Task: estimate the GGA-PBEsol result for Hf₂ZrTiO₈ [I4̄].
Answer: volume of the conventional unit cell 257.8 Å³, number of formula units Z 2 and volume per atom 10.74 Å³

Task: estimate the r²SCAN result for SrCu2Si [R-3m].
Answer: volume of the conventional unit cell (hexagonal axes) 234.5 Å³ and number of atoms in the cell 12

Task: estimate the PBE+U result for Mn₇Fe₄CuO₁₆ [C222].
Answer: volume of the conventional unit cell (56 atoms) 640.1 Å³ and volume per atom 11.43 Å³

Q: What does GGA-PBEsol give for SrCuH₄ [I4/mcm]?
A: The volume of the conventional unit cell is 280.0 Å³ and the number of atoms in the cell is 24.

Task: estimate the r²SCAN result for MoCu₄Ni₃ [Pmm2].
Answer: volume of the conventional unit cell 93.49 Å³, number of formula units Z 1 and volume per atom 11.69 Å³

Task: estimate the r²SCAN result for PtPd₄Ag₄ [I4/mmm].
Answer: volume of the conventional unit cell 286.6 Å³ and number of formula units Z 2

Task: estimate the GGA-PBE result for Al3CrO6 [R32].
Answer: volume of the conventional unit cell (hexagonal axes) 541.8 Å³ and number of atoms in the cell 60

Q: What does AM05 give for ScInCdSe3 [Cmcm]?
A: The volume of the conventional unit cell (24 atoms) is 604.5 Å³.

Task: estimate the r²SCAN result for ordered PtGe₀.₅Si₀.₅ [Pmn2₁].
Answer: volume of the conventional unit cell (8 atoms) 126.0 Å³

Task: estimate the r²SCAN result for Sr₃PuN₄ [Fmm2].
Answer: volume of the conventional unit cell 560.0 Å³, number of atoms in the cell 32 and volume per atom 17.50 Å³

Task: estimate the GGA-PBEsol result for Ag₂CuInS₄ [I4̄].
Answer: volume of the conventional unit cell (Z = 2) 341.1 Å³

Q: What does GGA-PBEsol give for AuZnGe [F4̄3m]?
A: The volume of the conventional unit cell is 221.5 Å³ and the number of atoms in the cell is 12.